With r²SCAN, we obtain for BaCr2O8Rb2 in R-3m an O 2p orbital occupancy per atom of 4.8 and a band center ε_2p − E_VBM of occupied O states of -1.68 eV.

Calculations on C13H16N2O9 in P21 with r²SCAN+rVV10 yield an avg. Bader vol. (C) of 7.1 Å3, an avg. Bader vol. (H) of 4.9 Å3, an avg. Bader vol. (O) of 16.1 Å3 and an avg. Bader vol. (N) of 12.1 Å3.

With r²SCAN+U, we obtain for CoO8V3 in P1 (remark: without LO-TO splitting) an ω_max(Γ) of 988 cm⁻¹.

Calculations on a nickel monoaluminide (110)/trigonal silicon nitride (10-10) junction with r²SCAN+rVV10 (remark: this method failed a lab check: work of separation) yield an interface separation energy of 2.39 J/m^2.

Calculations on AsLi3O4 in P-43n with WC (remark: doubtful: it includes the strain energy of another functional's geometry) yield an E_f of -1.8 eV/atom. In experiments on AsLi3O4 (Pmn21), the formation enthalpy is -1702.4 kJ/mol (298.15 K).

Calculations on C3H4N2O2 in C2/c with r²SCAN+rVV10 yield a N 2p orbital occupancy per atom of 3.8 and a band center ε_2p − E_VBM of occupied N states of -5.21 eV.

With r²SCAN, we obtain for the V_{Ni}[0] defect in NiPW in P-62m (Ni-rich) a defect formation enthalpy ΔH_f of 0.6 eV.

With r²SCAN+rVV10, we obtain for Rb2CuBr2Cl2 in Cmce a B_0 of 19 GPa.